First-principles data

[DFT-PBE] Au₇Nb (Im3̄m, No. 229): unit-cell volume (16 atoms) = 287.6 Å³, volume per atom = 17.98 Å³
[r²SCAN+rVV10] FrCmSe₄ (P4/nbm, No. 125): unit cell volume (12 atoms) = 367.0 Å³, volume per atom = 30.58 Å³
[DFT-PBE] gold (Fm3̄m, No. 225): conventional cell volume = 71.69 Å³, number of atoms in the cell = 4
[DFT-PBEsol] Ni₉Pt₂Ge (P4/mmm, No. 123): volume of the conventional unit cell (12 atoms) = 136.9 Å³
[PBE+D4] In₃AlP₄ (P4̄3m, No. 215): unit cell volume = 192.4 Å³, number of atoms in the cell = 8
[r²SCAN+U] InMnAsO₆ (P312, No. 149): unit cell volume (Z = 1) = 94.14 Å³
[DFT (r2SCAN)] Dy2O2(CO3) (Cmcm): unit cell volume (Z = 4) = 385.3 Å³
[DFT (r2SCAN)] Sn₄PdRh₃Ca₂ (P4̄m2, No. 115): unit cell volume = 216.0 Å³, number of formula units Z = 1, volume per atom = 21.60 Å³
[CHGNet 0.3.0 (machine-learned potential)] VBi₂TaO₁₀ (Amm2, No. 38): unit-cell volume = 510.9 Å³, number of atoms in the cell = 28, volume per atom = 18.25 Å³
[DFT-PBE] zinc-blende AlP (F-43m): conventional cell volume (8 atoms) = 166.9 Å³, volume per atom = 20.86 Å³
[DFT-PBEsol] IrNi6Cu (P4/mmm): unit cell volume (Z = 1) = 87.83 Å³
[revTPSS] BeCaO2 (I-42d): cell volume = 164.1 Å³, number of formula units Z = 4, volume per atom = 10.26 Å³
[r²SCAN+rVV10] CdSrSCl₂ (P2/m, No. 10): unit cell volume = 258.5 Å³, number of atoms in the cell = 10, volume per atom = 25.85 Å³
[DFT-PBE] Ga₂NiMg (Cmcm, No. 63): unit cell volume = 253.3 Å³, number of formula units Z = 4
[DFT (r2SCAN)] Au₂Pd₃Ba (Cmmm, No. 65): unit cell volume (12 atoms) = 244.0 Å³
[DFT-PBE] Li3CoAl (P4mm): cell volume V = 156.1 Å³, number of formula units Z = 2
[DFT (r2SCAN)] CrMo₂WN₄ (P6̄m2, No. 187): cell volume = 76.45 Å³, number of atoms in the cell = 8
[SCAN] GaInN₂ (P3m1, No. 156): unit-cell volume = 54.06 Å³, number of atoms in the cell = 4
[DFT (r2SCAN)] L10 IrTa: cell volume V (2 atoms) = 31.66 Å³
[DFT (r2SCAN)] Y2Ge2O7 (P43212): volume of the unit cell = 576.4 Å³, number of atoms in the cell = 44, volume per atom = 13.10 Å³
[DFT (r2SCAN)] Al₄LaSi₃ (P1̄, No. 2): cell volume = 1004 Å³, number of formula units Z = 6
[DFT (r2SCAN)] Bi₄Cu₂Co₂Hf₃ (P4̄m2, No. 115): cell volume V = 234.5 Å³, number of atoms in the cell = 11, volume per atom = 21.32 Å³
[r²SCAN+D3(BJ)] xenon (P6₃/mmc, No. 194): cell volume (2 atoms) = 122.4 Å³, volume per atom = 61.22 Å³
[MACE-MPA-0 (machine-learned potential)] Ga₂B₃N₂P₃ (Cm, No. 8): conventional cell volume (Z = 2) = 251.3 Å³, volume per atom = 12.56 Å³
[MACE-MPA-0 (machine-learned potential)] Cd₂Nb (P6/mmm, No. 191): unit cell volume (Z = 1) = 56.97 Å³
[r²SCANh] MoFeCsO₅ (Pnma, No. 62): volume of the conventional unit cell = 675.5 Å³, number of atoms in the cell = 32, volume per atom = 21.11 Å³
[PBE+U] NiKRbF₅ (Cmcm, No. 63): volume of the unit cell (32 atoms) = 560.3 Å³, volume per atom = 17.51 Å³
[DFT (r2SCAN)] Hf₂CS MAX phase: unit cell volume = 118.9 Å³, number of atoms in the cell = 8
[r²SCAN+U] Rb2KFeF6 (Fm-3m): cell volume V (Z = 4) = 698.4 Å³, volume per atom = 17.46 Å³
[DFT (r2SCAN)] rutile hafnium oxide: unit cell volume (Z = 2) = 75.36 Å³
[r²SCAN+rVV10] patronite vanadium tetrasulfide: cell volume = 840.8 Å³, number of atoms in the cell = 40, volume per atom = 21.02 Å³
[DFT (r2SCAN)] GaIr₆Ta (Fm3̄m, No. 225): volume of the unit cell = 465.0 Å³, number of atoms in the cell = 32